Calculations on rock-salt LaS (Fm-3m) with MACE-MPA-0 (machine-learned potential) yield a unit-cell volume (Z = 4) of 203.0 Å³.

Calculations on β-K3AlF6 (I4/m) with PET-OMat (a learned potential that was trained on PBE), at its own relaxed structure and not DFT's yield a unit-cell volume (100 atoms) of 1603 Å³.

Calculations on Br12 Fe1 Y7 (P-1) with r2SCAN+rVV10 yield a unit-cell volume (Z = 2) of 1207 Å³.

Calculations on Al1 Nb2 Ta1 (P4/mmm) with r2SCAN meta-GGA yield a unit-cell volume of 69.67 Å³, a number of atoms in the cell of 4 and a volume per atom of 17.42 Å³.

Calculations on Cs4 F11 Fe2 Rb3 (I4/mmm) with r2SCAN+U yield a unit-cell volume of 828.0 Å³ and a number of atoms in the cell of 40.

Calculations on Mo3 Se8 V1 (P-6m2) with rev-vdW-DF2 yield a unit-cell volume (Z = 1) of 244.6 Å³ and a volume per atom of 20.39 Å³.

With r2SCAN+rVV10, we obtain for C13H9ClN2O2S (P-1) a unit-cell volume (Z = 2) of 586.3 Å³.

With SevenNet-l3i5 (machine-learned potential), we obtain for Pd5 Sb1 Sc1 (P4/mmm) a unit-cell volume of 123.4 Å³ and a number of atoms in the cell of 7.

Calculations on F1 Nb2 O6 Sb1 (Imma) with r2SCAN meta-GGA yield a unit-cell volume of 565.2 Å³ and a number of formula units Z of 4.

With r2SCAN+D3(BJ), we obtain for F6 Li1 Ru1 (P312) a unit-cell volume of 92.50 Å³ and a number of formula units Z of 1.

With SevenNet-0 (machine-learned potential), we obtain for Al1 Cu1 Pt1 (Ima2) (remark: doubtful: it relaxed to a cell whose proportions differ from the given one's by over 8%) a unit-cell volume of 171.3 Å³ and a number of formula units Z of 4.

With r2SCAN meta-GGA, we obtain for B14 Ni1 Sc4 (P4/mnc) a unit-cell volume (Z = 2) of 353.8 Å³.

With r2SCAN meta-GGA, we obtain for Al3 Cd3 Ir2 Rh4 (Pmmm) a unit-cell volume (12 atoms) of 177.5 Å³.

Calculations on Ba4 O1 Se3 (Pmmn) with HSE06 hybrid DFT yield a unit-cell volume of 534.7 Å³ and a number of formula units Z of 2.

Calculations on In1 S3 Sb1 (Cm) with rVV10 yield a unit-cell volume (Z = 2) of 244.0 Å³.

With PET-OMAD-S (machine-learned potential), we obtain for Al6 Cu1 Rh1 (Cmmm) a unit-cell volume of 234.7 Å³, a number of atoms in the cell of 16 and a volume per atom of 14.67 Å³.

Calculations on B1 Hf1 (Cmcm) with PET-OMat-S (machine-learned potential) yield a unit-cell volume (Z = 4) of 103.6 Å³ and a volume per atom of 12.95 Å³.

Calculations on Th5Sb3 (P63/mcm) with r2SCAN meta-GGA yield a unit-cell volume (Z = 2) of 493.0 Å³ and a volume per atom of 30.81 Å³.

With r2SCAN meta-GGA, we obtain for Hf4 N4 Nb3 Ta1 (I4mm) a unit-cell volume of 337.7 Å³ and a number of formula units Z of 2.

Calculations on Hf2SnS5Te (P1) with rVV10 yield a unit-cell volume (9 atoms) of 228.0 Å³.

With r2SCAN meta-GGA, we obtain for As1 Co1 V6 (Pm-3) a unit-cell volume of 102.2 Å³ and a number of formula units Z of 1.

Calculations on Al1 O6 Sc1 Ti2 (R3) with SevenNet-l3i5 (machine-learned potential) yield a unit-cell volume (hexagonal axes) of 314.9 Å³ and a number of formula units Z of 3.

Calculations on Li1 O1 Rb1 S1 (P3m1) with AM05 yield a unit-cell volume of 183.7 Å³ and a number of formula units Z of 2.

Calculations on Cl4 Cu1 Li3 (Pm-3m) with r2SCAN+rVV10 yield a unit-cell volume of 130.3 Å³ and a number of formula units Z of 1.

With GGA-PBEsol, we obtain for Fe6 Mn3 Ni4 Pd2 (P-1) (remark: doubtful) a unit-cell volume of 165.0 Å³ and a number of formula units Z of 1.

With GGA-PBE, we obtain for B4 Ta4 V1 (Immm) a unit-cell volume (18 atoms) of 209.7 Å³.

With r2SCAN meta-GGA, we obtain for In1 S2 Ta1 (R3m) a unit-cell volume (hexagonal axes, 12 atoms) of 253.4 Å³.

With PET-OMat-S (machine-learned potential), we obtain for Ba1 Br1 N1 Na2 (P4/mmm) a unit-cell volume of 129.4 Å³ and a number of atoms in the cell of 5.

With r2SCAN+rVV10, we obtain for Hg2Au3In3Te8 (P-4) a unit-cell volume of 532.2 Å³ and a number of atoms in the cell of 16.

Calculations on Mn2 O3 (R-3) with r2SCAN+U yield a unit-cell volume (hexagonal axes, Z = 6) of 308.1 Å³.

Calculations on Fr1 Na2 S4 Sb1 (I-42m) with PET-MAD-S 1.6 (machine-learned potential) yield a unit-cell volume (16 atoms) of 497.7 Å³ and a volume per atom of 31.10 Å³.

With r2SCAN meta-GGA, we obtain for Ni3In2Sn (R32) a unit-cell volume (hexagonal axes, Z = 6) of 618.9 Å³ and a volume per atom of 17.19 Å³.